| formula | space group | system | functional | remark | result | lab value |
|---|---|---|---|---|---|---|
| In2GaN3 | Immm | at the lattice parameters of Sc2GaN3 | PBEsol | - | average nearest-neighbour interatomic distance 2.140 Å; average distance from the In site to its 6 nearest neighbors 2.231 Å | - |
| TiAgPt2 | P-6m2 | at the lattice parameters of TiAgAl2 | PBEsol | - | N(E) within ~0.2 eV of EF 0.792 states/eV per atom; average vF 4.431 10⁵ m/s; degree of spin polarisation around EF -5.32 %; largest on-site spin moment 0.347 μB; free-carrier plasma energy averaged over all directions 5.760 eV; Drude ħω_p (ab-plane component) 6.701 eV | - |
| Na3ErCl6 | Pca21 | - | r2SCAN+rVV10 | - | density ρ 3.01 g/cm³; ΔE vs. competing phases 7 meV per atom | - |
| cubic Li3Bi | Fm-3m | - | PBEsol | - | atomic volume 18.3 Å3/atom | - |
| ScTiCN | R3m | - | r²SCAN | - | ρ(300 K) for 8 nm × 8 nm wire from r2SCAN 94.5 μΩ-cm | - |
| LuYMgHg | F-43m | - | r²SCAN | - | density ρ 8.05 g/cm³; ΔE vs. competing phases 81 meV per atom; cohesive energy 2.95 eV atom⁻¹; Fermi-level density of states 0.79 per eV per atom | - |
| ThCu2Ge2 | I4/mmm | - | r²SCAN | - | net magnetic moment μ 0.00 Bohr magnetons per atom | - |
| alpha-PbO2-type GeO2 | Pbcn | (100) surface, 6.5 Å film | MACE-MPA-0 (machine-learned potential) | - | γ_surf 1.43 J/m² | - |
| Ga2AlSb3 | Imm2 | - | PET-MAD-S 1.6+D3(BJ) (machine-learned potential) | - | atomic volume 28.6 Å3/atom | - |
| InTeI | Pmmn | - | HSE06 | - | calculated E_gap 0.66 eV | - |
| Au (gold) | - | +2% (001) biaxial strain | PBE | - | calculated E_gap 0.00 eV | unstrained Au (Fm-3m): band gap 0 eV (a metal, no gap) |
| LaY2Co2 | R-3m | - | PBEsol | - | density ρ 5.93 g/cm³; Fermi-level density of states 1.37 per eV per atom | - |
| ScOsSi | P-62m | - | r²SCAN | - | compression modulus 193 GPa | - |
| BaPbSn2 | R-3m | - | r²SCAN | - | enthalpy of formation -0.49 eV atom⁻¹ | - |
| Pd2HgIn | Fm-3m | - | r²SCAN | - | shear modulus 22 GPa; Young's modulus 62 GPa | - |
| VMo3O6 | R3 | transition: Curie | r2SCAN+U linear response | - | TC^MFA (linear response) 969 K; paramagnetic Curie temperature θp from linear-response theory -730 K; magnon band width W_mag (linear-response method) 247 meV | - |
| NaGeI3 | Cmc21 | - | r2SCAN+rVV10 | without LO-TO splitting | ω_max(Γ) 173 1/cm | - |
| Cs2Pb2H3Br3 | Pmm2 | - | PBEsol | - | calculated E_gap 0.88 eV | - |
| TiRu2Ga | P4/mmm | - | PBE | - | atomic volume 14.2 Å3/atom | - |
| ScYGaN3 | P3m1 | - | PET-OMAD-S (machine-learned potential) | - | elastic stiffness constant C44 71.75 GPa; Poisson's ratio (Hill) 0.328; aggregate compressional wave velocity VP 6.946 km/s; speed of sound (shear waves, polycrystal) 3.512 km/s; Debye temperature (elastic) 518.2 K | - |
| Ba2PdGe3 | P6/mmm | - | r²SCAN | - | atomic volume 27.2 Å3/atom | - |
| orthorhombic zinc(II) chloride | - | - | r2SCAN+rVV10 | - | low-frequency dielectric constant 5.2 | - |
| SrZnNF(1 0 0) slab | P4/nmm | d_slab = 3.7 Å | PBEsol | - | surface electron affinity χ 2.14 eV | - |
| CdBrF | P4/nmm | - | r2SCAN+rVV10 | - | net magnetic moment μ 0.00 Bohr magnetons per atom | - |